Crystal & Space group & Theory & Remark & Result \\
\hline
CaFO$_{4}$SiV & C2/c & r²SCAN+U & - & magnetic moment 0.00 μB per formula unit \\
Yb-Ni-Zn compound YbNi$_{4}$Zn & F$\bar{4}$3m & HSEsol & doubtful; another spin order may be lower & net moment per formula unit 1.37 μB \\
lithium titanium nitride (LiTi$_{4}$N$_{5}$) & C2/m & r²SCAN & - & net magnetic moment 0.00 μB per formula unit \\
scandium tantalum nitride (Sc$_{3}$TaN$_{4}$) & P6$_{3}$/mmc & r²SCAN & - & net magnetic moment 0.00 μB per formula unit \\
potassium lead tin oxide (K$_{2}$PbSnO$_{3}$) & P2$_{1}$ & r²SCAN & - & magnetic moment per formula unit 0.00 μB \\
titanium vanadium platinum sulfide (TiVPtS$_{6}$) & Cm & r²SCAN+rVV10 & another spin order may be lower & magnetic moment per formula unit 1.00 μB \\
barium iridium oxide (BaIrO$_{3}$) & C2/c & r²SCAN & - & net magnetic moment 0.98 μB per formula unit \\
W-Ni-Sn compound WNi$_{6}$Sn & P2$_{1}$/m & r²SCAN & - & net magnetic moment 0.00 μB per formula unit \\
Sr2CrSbO6 & Fm-3m & PBE & - & magnetic moment 0.00 μB per formula unit \\
Ag4Bi2O5 & Pnna & HSE06 & - & total magnetic moment per formula unit 0.00 μB \\
Sc3Te4Cl & C2/m & r²SCAN+rVV10 & - & magnetic moment 0.00 μB/formula unit \\
KLaPaS4 & Imma & r²SCAN+rVV10 & - & total magnetic moment per formula unit 1.00 μB \\